Computed values

Crystal, Space group, Case, Theory, Remark, Defect formation enthalpy with the Fermi energy at midgap [eV]
Cu2CdSnTe4, I-42m, "Te vacancy, in the growth that favours it most", r2SCAN+rVV10 with HSE06 band edges, further charges may be stable, 1.55
ordered Sc2Se0.5S2.5, #12, "fluorine incorporated on the sulfur sublattice, site 4i at 0.34 0 0.67, in the growth that favours it most", r2SCAN with HSE06 band edges, "Its formation energy is below zero at every Fermi level, so either the crystal takes up this defect in bulk, or a competing phase that would limit it isn't listed", -0.84
Sr2ScGaS5, #36, "lanthanum incorporated on the strontium sublattice, site 4a at 0 0.13 0.36, in the growth that favours it most", r2SCAN with HSE06 band edges, further charges may be stable, -0.53
tetragonal zircon BiVO4, I41/amd, "Pm on Bi's site, in the growth that favours it most", r2SCAN with HSE06 band edges, -, 0.03
Sr3SbBO3, #194, "hydrogen interstitial, in the growth that favours it most", r2SCAN with HSE06 band edges, -, 1.62
ordered CdTe0.5Se0.5, #115, "nitrogen incorporated on the selenium sublattice, in the growth that favours it most", r2SCAN+rVV10 with HSE06 band edges, -, 2.91
ordered Ga0.75Al0.25N, #215, "hydrogen interstitial, in the growth that favours it most", r2SCAN with HSE06 band edges, -, 1.87
CuPt-ordered In0.5Ga0.5P, #160, "magnesium incorporated on the indium sublattice, in the growth that favours it most", r2SCAN with HSE06 band edges, -, 0.44